Task: estimate the HSE12s result for L21 Co₂MnSn (remark: doubtful).
Answer: volume of the conventional unit cell (16 atoms) 257.4 Å³ and volume per atom 16.09 Å³

Q: What does r²SCAN give for EuGaAlS4 (Ama2)?
A: The volume of the unit cell is 648.5 Å³, the number of atoms in the cell is 28 and the volume per atom is 23.16 Å³.

Q: What does PET-OMat-S+D3(BJ) (machine-learned potential) give for SiTeS (#5)?
A: The cell volume (Z = 4) is 344.8 Å³ and the volume per atom is 28.74 Å³.

Task: estimate the GGA-PBEsol result for AuCuHgSiS4 (I-4).
Answer: unit cell volume 320.1 Å³, number of atoms in the cell 16 and volume per atom 20.01 Å³